Computed values

According to SOGGA11-X, InAl2N3 (Imm2, No. 44) has a calculated smallest direct gap of 4.953 eV.